Computed values

Crystal, Space group, Case, Functional, Result, measured
α-FHoS, -, -, r2SCAN, S_vib(50 K) 6.0 J/(mol K); S_vib(100 K) 22.8 J/(mol K); S_vib(200 K) 56.7 J/(mol K); S_vib(298 K) 82.2 J/(mol K); S_vib(600 K) 131.4 J/(mol K); S_vib(1000 K) 168.9 J/(mol K), -
Na2NiV2O4F6·2H2O, P21/c, -, r2SCAN+U, isochoric molar heat capacity at 50 K 57 J/(mol K); isochoric molar heat capacity at 100 K 164 J/(mol K); isochoric molar heat capacity at 200 K 298 J/(mol K); isochoric molar heat capacity at 298 K 365 J/(mol K); isochoric molar heat capacity at 600 K 443 J/(mol K); isochoric molar heat capacity at 1000 K 475 J/(mol K), -
AlNi, "C2/m, monoclinic", -, r2SCAN, energy above hull (E_hull) 96 meV atom⁻¹; cohesive energy 4.70 eV/atom; DOS at the Fermi level 0.36 per eV per atom; γ_band 1.70 mJ/(mol K²); D_calc 5.63 g/cc, AlNi (Pm-3m): density = 5.86 g/cm³
WMoGe2Si2, P4/mmm, "(110) surface, 6.9 Å film", PBEsol+DMFT, Sommerfeld coefficient 11.268 mJ/(mol K²), -
Er₂Mg₂Ru, "I4/mmm, tetragonal", -, r2SCAN, isochoric molar heat capacity at 50 K 44.5 J/(mol K); isochoric molar heat capacity at 100 K 89.0 J/(mol K); isochoric molar heat capacity at 200 K 113.5 J/(mol K); isochoric molar heat capacity at 298 K 119.5 J/(mol K); isochoric molar heat capacity at 600 K 123.5 J/(mol K); isochoric molar heat capacity at 1000 K 124.0 J/(mol K), -
O₇Pb₂Y₂, "Fd3̄m, cubic", -, "r2SCAN, quasi-harmonic to first order, at constant pressure, with the electrons' part, if any", heat capacity at constant pressure at 300 K (r2SCAN) 229 J/(mol K), -
CuInPd₄, "C2/m, monoclinic", -, r2SCAN, energy above hull (E_hull) 57 meV atom⁻¹; cohesive energy 4.10 eV/atom; DOS at the Fermi level 0.36 per eV per atom; γ_band 5.16 mJ/(mol K²); D_calc 11.03 g/cc, -
AsSSc₂, "R3̄m, rhombohedral", -, "r2SCAN, harmonic, at constant volume", r²SCAN-calculated harmonic lattice heat capacity C_v at 298 K 91.6 J/(mol K), -